{"compound": "V2Cu3Ni3", "space_group": "Pmmm, orthorhombic", "method": "PBEsol+SOC", "remark": "another spin order may be lower", "total magnetic moment per formula unit [μB]": 5.00}